First-principles data

HSEsol predicts that monoclinic S3 Sn1 Sr1 [C2/m, monoclinic] has a unit cell volume of 474.9 Å³, a number of atoms in the cell of 20 and a volume per atom of 23.74 Å³.
r²SCAN predicts that Heusler alloy Ru₂TiGe has a unit cell volume of 220.3 Å³ and a number of atoms in the cell of 16.
MACE-MPA-0 (machine-learned potential) gives monoclinic I2 O2 Sr2 Zn1 [C2/m, monoclinic] a unit cell volume of 354.4 Å³ and a number of formula units Z of 2.
r²SCAN predicts that triclinic Ce1 Hf6 N3 O9 [P1, triclinic] has a unit cell volume of 239.4 Å³ and a number of formula units Z of 1.